Compound; Symmetry; Theory; Result
Al3P2As; P3m1; GFN1-xTB (tight binding); volume of the unit cell (6 atoms) 128.7 Å³
AuCu₂S₂; No. 139; rev-vdW-DF2; volume of the unit cell (Z = 2) 170.6 Å³